## ScKSe$_2$ (P-3m1)
r2SCAN results
cell volume V: 105.6 Å³
number of formula units Z: 1

## ordered W$_{0.25}$Mo$_{0.75}$N (Cmce)
PBE results
remark: doubtful: the cells may differ in a second way, such as a distortion that only some of them made, so their differences needn't come from the stated change
cell volume V: 323.8 Å³
number of atoms in the cell: 32

## Hf5ZrO3 (R3)
LDA results
cell volume V (hexagonal axes): 396.8 Å³
number of formula units Z: 3
volume per atom: 14.70 Å³

## Zn$_3$Cd$_2$S$_3$Se$_2$ (R3m)
MACE-MPA-0+D3(BJ) (machine-learned potential) results
cell volume V (hexagonal axes): 692.3 Å³
number of atoms in the cell: 30
volume per atom: 23.08 Å³

## NaCuI2 (P4/mmm)
PET-MAD-S 1.6 (machine-learned potential) results
cell volume V (Z = 1): 110.2 Å³
volume per atom: 27.55 Å³

## MgAu$_2$SiTe$_4$ (I-4)
PET-OMat-S (machine-learned potential) results
cell volume V (16 atoms): 501.7 Å³

## bcc Cs
PBE+SOC results
cell volume V (2 atoms): 165.9 Å³
volume per atom: 82.97 Å³

## Ge$_3$Si$_2$O$_{25}$P$_6$ (P-31c)
r2SCAN results
cell volume V: 910.1 Å³
number of atoms in the cell: 72

## anatase HfO$_2$
PBEsol results
cell volume V (Z = 4): 165.0 Å³

## ZnCu$_4$Ni$_7$ (P6$_3$)
r2SCAN results
cell volume V (24 atoms): 263.8 Å³
volume per atom: 10.99 Å³

## HfCuLa$_3$S$_7$ (P6$_3$)
r2SCAN results
cell volume V: 578.9 Å³
number of formula units Z: 2
volume per atom: 24.12 Å³

## Ca5Pt4 (C2/m)
r2SCAN results
cell volume V: 432.0 Å³
number of atoms in the cell: 18
volume per atom: 24.00 Å³

## GeSi$_2$ (P4$_2$/ncm)
r2SCAN results
cell volume V: 258.2 Å³
number of formula units Z: 4

## Gd$_6$O(CO$_3$)$_6$(OH)$_4$ (P3)
r2SCAN results
cell volume V: 405.2 Å³
number of formula units Z: 1
volume per atom: 10.39 Å³

## Na9Al3Sb2As4 (Ibam)
r2SCAN+rVV10 results
cell volume V (72 atoms): 1806 Å³
volume per atom: 25.08 Å³

## CuCsTe (Pmma)
HSEsol results
cell volume V (6 atoms): 222.9 Å³

## Ga$_3$Ir$_6$Mn$_4$ (I4/mmm)
r2SCAN results
cell volume V: 366.3 Å³
number of atoms in the cell: 26
volume per atom: 14.09 Å³

## Sc$_6$Se$_5$ (C2/m)
PBEsol results
cell volume V (22 atoms): 453.0 Å³

## TiTaS (P4/nmm)
r2SCAN results
cell volume V (Z = 2): 103.4 Å³
volume per atom: 17.24 Å³

## Rh$_3$ZrB (Pm-3m)
r2SCAN+rVV10 results
cell volume V: 68.90 Å³
number of formula units Z: 1

## CaCsI$_3$ (R-3c)
r2SCAN results
cell volume V (hexagonal axes): 1396 Å³
number of atoms in the cell: 30

## Sm$_2$Sb$_3$Te (P4mm)
r2SCAN results
cell volume V: 174.4 Å³
number of formula units Z: 1

## Ti$_2$CO$_2$ (I-4m2)
MACE-MPA-0+D3(BJ) (machine-learned potential) results
remark: doubtful: it relaxed to a cell whose proportions differ from the given one's by over 8%
cell volume V: 118.5 Å³
number of atoms in the cell: 10

## Rb2NaNiF6 (Fm-3m)
r2SCAN results
remark: doubtful: the run may have ended in a false, metastable or unconverged electronic or spin state
cell volume V: 586.0 Å³
number of formula units Z: 4
volume per atom: 14.65 Å³